r²SCAN predicts that La3InSn3 in C2/m has a states at the Fermi level per eV per atom of its element (La 5d) of 1.07, a states at the Fermi level per eV per atom of its element (La 4f) of 0.087, a states at the Fermi level per eV per atom of its element (In 5s) of 0.047, a states at the Fermi level per eV per atom of its element (In 5p) of 0.21, a states at the Fermi level per eV per atom of its element (Sn 5s) of 0.022 and a states at the Fermi level per eV per atom of its element (Sn 5p) of 0.34.
r²SCAN+rVV10 predicts that tetragonal SnGe2As4 in P-42m has a theoretical least direct gap of 0.24 eV and a theoretical band gap with spin-orbit coupling of 0.21 eV.
r²SCAN+SOC predicts that conduction-band electrons in monoclinic CaSn(PO4)2 in C2/m has a highest power factor over relaxation time (300 K) of 3.4 ×10¹⁰ W/(m K² s), a highest power factor over relaxation time (600 K) of 9.2 ×10¹⁰ W/(m K² s) and a highest power factor over relaxation time (900 K) of 17 ×10¹⁰ W/(m K² s).
r²SCAN+rVV10 predicts that triclinic In2SiSeS2 in P-1 has an energy above hull of 107 meV/atom, a cohesive energy of 3.70 eV/atom and a density of 4.30 g/cm³.